Computed values

GaInO6Zn3 (R3m, #160) by DFT (r2SCAN) → modulus of elasticity in shear 54 GPa, elastic modulus (E) 147 GPa